Computed values

With r2SCAN, we obtain for CaAl2Se2S2 (Cccm) (T = 300 K) a median speed of heat-carrying phonons along the highest-κ direction of 2.1 km/s and a median lifetime of heat-carrying phonons along the direction of highest thermal conductivity of 3.8 ps.